platinum gallium tantalum oxide (PtGaTaO6) (P42nm) was studied in r²SCAN, where its ordinary refractive index equals 2.399 and its refractive index for light polarized along the c axis equals 2.581. Within r2SCAN and r2SCAN+rVV10, NSe2 (P1) is found to have an index of refraction (polarization at polar angle 3° from z, azimuth 171° from x) of 1.745, an index of refraction (polarization at polar angle 87° from z, azimuth −2° from x) of 2.140 and an index of refraction (polarization at polar angle 90° from z, azimuth −92° from x) of 2.812. CaGaO(BO3) (Ccc2) was studied in r²SCAN, where its refractive index n_a (E ∥ a) equals 1.644, its n_b equals 1.617 and its refractive index for light polarized along the c axis equals 1.678. GaSiPS (P3m1) was studied in r2SCAN and r2SCAN+rVV10, where its ordinary refractive index equals 2.819 and its refractive index for light polarized along the c axis equals 2.331. indium gallium zinc oxide (R3m) was studied in r²SCAN, where its ordinary refractive index equals 2.024 and its refractive index for light polarized along the c axis equals 2.014. Within r²SCAN, HfZrON2 (I4mm) is found to have an ordinary refractive index of 2.381 and a refractive index for light polarized along the c axis of 2.005. Within r²SCAN, magnesium cadmium zinc selenide (Mg2CdZnSe4) (I-42m) is found to have an ordinary refractive index of 2.295 and a refractive index for light polarized along the c axis of 2.259. Within r²SCAN, CaP2N4 (Cc) is found to have a n_b of 2.022, an index of refraction (polarization at polar angle 42° from z, azimuth 180° from x) of 2.045 and an index of refraction (polarization at polar angle 48° from z, azimuth 0° from x) of 2.057. Zn(NH3)CO3 (Pna21) was studied in r²SCAN, where its refractive index n_a (E ∥ a) equals 1.600, its n_b equals 1.582 and its refractive index for light polarized along the c axis equals 1.513. Within r²SCAN, PKU-5 (Al4B6O15) is found to have an ordinary refractive index of 1.587 and a refractive index for light polarized along the c axis of 1.647. Within r²SCAN, lithium disilicate (Ccc2) is found to have a refractive index n_a (E ∥ a) of 1.548, a n_b of 1.551 and a refractive index for light polarized along the c axis of 1.560. In experiments on it, the refractive index is 1.56 (low-temperature form, at 589 nm, greatest principal value) and the refractive index is 1.558 (low-temperature form, at 589 nm, greatest principal value). barium copper indium sulfide (BaCu3InS4) (Ama2) was studied in r²SCAN, where its refractive index n_a (E ∥ a) equals 2.689, its n_b equals 2.666 and its refractive index for light polarized along the c axis equals 2.666. Within r2SCAN and r2SCAN+rVV10, AgGaSiSe4 (I-4) is found to have an ordinary refractive index of 2.640 and a refractive index for light polarized along the c axis of 2.632. Within r2SCAN and r2SCAN+rVV10, CsC4O3SF9 (P21) is found to have a n_b of 1.428, an index of refraction (polarization at polar angle 85° from z, azimuth 180° from x) of 1.430 and an index of refraction (polarization at polar angle 5° from z, azimuth 0° from x) of 1.441. indium niobate (Pnc2) was studied in r²SCAN, where its refractive index n_a (E ∥ a) equals 2.225, its n_b equals 2.244 and its refractive index for light polarized along the c axis equals 2.116. Within r²SCAN, lanthanum yttrium oxide (LaY7O12) (I212121) is found to have a refractive index n_a (E ∥ a) of 1.949, a n_b of 1.944 and a refractive index for light polarized along the c axis of 1.950.